Calculations on ZnSnSb2(110) grown on MgF2(100) with r²SCAN+rVV10 with HSE06 band edges yield a valence band offset Ev(ZnSnSb2) − Ev(MgF2) of 6.68 eV and a conduction band offset Ec(ZnSnSb2) − Ec(MgF2) of -2.58 eV.

Calculations on TaPd7Pt4 (P-1) with r2SCAN meta-GGA yield a shortest Ta–Pt distance of 2.71 Å, a distance between nearest platinum atoms of 2.73 Å, a shortest Pd–Pt distance of 2.74 Å and a distance between nearest palladium atoms of 2.75 Å.

With r²SCAN+rVV10, we obtain for AcTeCl (P4/nmm) an EFG Vzz (Ac) of -3.44 ×10²¹ V/m², an asymmetry parameter η of the Ac EFG tensor of 0.00, an EFG Vzz (Te) of -9.31 ×10²¹ V/m², an asymmetry parameter η of the Te EFG tensor of 0.00, an EFG Vzz (Cl) of 3.68 ×10²¹ V/m² and an asymmetry parameter η of the Cl EFG tensor of 0.00.

Calculations on PtS2Cl6 (P-1) (external pressure of 2 GPa) with r²SCAN+D3(BJ) yield a volume of 23 A^3/atom.